Computed values

Task: estimate the DFT-PBEsol result for OsRe4TiN2 in P3m1.
Answer: volume of the conventional unit cell 95.52 Å³ and number of formula units Z 1

Q: What does SevenNet-l3i5 (machine-learned potential) give for MnHf3P4 in P3m1?
A: The unit-cell volume is 132.5 Å³ and the number of atoms in the cell is 8.